Calculated properties

r2SCAN gives orthorhombic La3YIn [Cmcm, orthorhombic] a partial DOS of La 5d states at EF per eV and La atom of 1.44, a partial DOS of La 4f states at EF per eV and La atom of 0.16, a partial DOS of Y 4d states at EF per eV and Y atom of 0.97, a partial DOS of In 5s states at EF per eV and In atom of 0.024 and a partial DOS of In 5p states at EF per eV and In atom of 0.44.